DFT results

cubic ZrBa$_6$O$_8$ (Fm$\bar{3}$m), O$_{i}$ defect; the study of a defect in DD-RSH-CAM (with r2SCAN's lattice and size correction); defect's acceptor level by DD-RSH-CAM, above the valence-band top 3.39 eV; defect's deepest level by DD-RSH-CAM, from the nearer band edge 1.91 eV